Simulation summary

Calculations on Mg₄Ir₂InGe (space group P6̄m2) with r2SCAN meta-GGA yield a mean Bader basin volume (Mg) of 6.5 Å³, a mean Bader basin volume (Ir) of 37.6 Å³, a mean Bader basin volume (In) of 22.6 Å³ and a mean Bader basin volume (Ge) of 22.5 Å³.

Calculations on Pt₁₃Ag₃ (space group Amm2) with r2SCAN meta-GGA yield a plasma frequency of 4.43 eV, a rms Fermi velocity of 3.01 ×10⁵ m/s, a resistivity times mean free path of 9.00 ×10⁻¹⁶ Ω m², a lowest plasma frequency of 4.28 eV, a highest plasma frequency of 4.52 eV and a resistivity times mean free path along best axis of 8.48 ×10⁻¹⁶ Ω m².